Calculations on LaGdCuTiO6 in P1 with derived from displacements and Berry phases for the dielectric response (r2SCAN+U) yield a mean frequency of the polar vibrations of 113 cm⁻¹.